Within r²SCAN+rVV10, K4LiCe3S8 in R-3m, #166 is found to have an energy above hull of 22 meV/atom, a cohesive energy of 4.58 eV/atom, a states at Fermi level of 0.88 per eV per atom, an unenhanced Sommerfeld coefficient of 33.3 mJ/(mol K²) and a density of 3.32 g/cm³. BaAu2ZnAl in I-4m2, #119 was studied in r²SCAN, where its energy above hull equals 28 meV/atom, its cohesive energy equals 3.39 eV/atom, its states at Fermi level equals 0.47 per eV per atom, its unenhanced Sommerfeld coefficient equals 5.50 mJ/(mol K²), its density equals 8.98 g/cm³ and its formation energy with spin-orbit coupling equals -0.620 eV/atom. bulk Cu6Sn5 was studied in r²SCAN, where its volume change on forming from the elements equals -5.93 %, its heat of formation equals -40.8 kJ/mol, its energy above competing phases equals 9.1 kJ/mol, its Young's modulus equals 119 GPa, its bulk modulus equals 94 GPa and its shear modulus equals 46 GPa. Co2Ge in Pnma (+1.6% uniaxial strain along [010]) was studied in PBEsol+DMFT, where its electronic heat capacity coefficient γ equals 19.929 mJ/(mol K²). Within PBEsol+DMFT, Cr4Cu2CN in Pmm2 (+1.5% uniaxial strain along [001]) is found to have an electronic heat capacity coefficient γ of 25.960 mJ/(mol K²). Within r²SCAN, Ca4Pt3Cu in Pmm2 is found to have an energy above hull of 39 meV/atom, a cohesive energy of 4.45 eV/atom, a states at Fermi level of 0.27 per eV per atom, an unenhanced Sommerfeld coefficient of 5.04 mJ/(mol K²), a density of 7.32 g/cm³ and a formation energy with spin-orbit coupling of -0.748 eV/atom. Ag5Zn2 in C2/c, #15 was studied in r²SCAN, where its energy above hull equals 18 meV/atom, its cohesive energy equals 2.48 eV/atom, its states at Fermi level equals 0.24 per eV per atom, its unenhanced Sommerfeld coefficient equals 3.99 mJ/(mol K²) and its density equals 9.73 g/cm³. Within PBEsol+DMFT, Ti3Co3NiPtAl2 in Cm, #8 (-2.4% uniaxial deformation along [010]) is found to have an electronic heat capacity coefficient γ of 38.49 mJ/(mol K²). Within r²SCAN, Y2Zn3 in Fdd2 is found to have an energy above hull of 71 meV/atom, a cohesive energy of 2.89 eV/atom, a states at Fermi level of 0.87 per eV per atom, an unenhanced Sommerfeld coefficient of 10.20 mJ/(mol K²) and a density of 5.89 g/cm³. Sc2WCo5B2 in P4/mbm, #127 was studied in r²SCAN, where its energy above hull equals 27 meV/atom, its cohesive energy equals 5.55 eV/atom, its states at Fermi level equals 0.34 per eV per atom, its unenhanced Sommerfeld coefficient equals 7.9 mJ/(mol K²), its density equals 8.51 g/cm³ and its formation energy with spin-orbit coupling equals -0.347 eV/atom. AgAu4Zn10 in R-3m, #166 was studied in r²SCAN, where its energy above hull equals 77 meV/atom, its cohesive energy equals 2.19 eV/atom, its states at Fermi level equals 0.30 per eV per atom, its unenhanced Sommerfeld coefficient equals 10.6 mJ/(mol K²), its density equals 9.53 g/cm³ and its formation energy with spin-orbit coupling equals -0.113 eV/atom. Zr2Ti4C3Sb3 in C2/c, #15 was studied in r²SCAN, where its energy above hull equals 69 meV/atom, its cohesive energy equals 5.85 eV/atom, its states at Fermi level equals 0.58 per eV per atom, its unenhanced Sommerfeld coefficient equals 16.3 mJ/(mol K²), its density equals 6.71 g/cm³ and its formation energy with spin-orbit coupling equals -0.795 eV/atom. Within r²SCAN, CuAlCr4Se8 in F-43m, #216 is found to have an isochoric heat capacity (50 K) of 81 J/(mol K), an isochoric heat capacity (100 K) of 202 J/(mol K), an isochoric heat capacity (200 K) of 297 J/(mol K), an isochoric heat capacity (298 K) of 323 J/(mol K), an isochoric heat capacity (600 K) of 343 J/(mol K) and an isochoric heat capacity (1000 K) of 347 J/(mol K). Within r²SCAN, MnFePt2 in P4/mmm is found to have an energy above hull of 15 meV/atom, a cohesive energy of 5.35 eV/atom, a states at Fermi level of 0.37 per eV per atom, an unenhanced Sommerfeld coefficient of 3.44 mJ/(mol K²), a density of 14.56 g/cm³ and a formation energy with spin-orbit coupling of -0.517 eV/atom. BaSrPd2P2 in P-3m1, #164 was studied in r²SCAN, where its energy above hull equals 18 meV/atom, its cohesive energy equals 4.23 eV/atom, its states at Fermi level equals 0.50 per eV per atom, its unenhanced Sommerfeld coefficient equals 7.14 mJ/(mol K²) and its density equals 5.96 g/cm³. Within r²SCAN+U+rVV10, AgCu2Br6 in C2/c, #15 is found to have an energy above hull of 97 meV/atom, a states at Fermi level of 0.53 per eV per atom, an unenhanced Sommerfeld coefficient of 11.16 mJ/(mol K²) and a density of 5.01 g/cm³.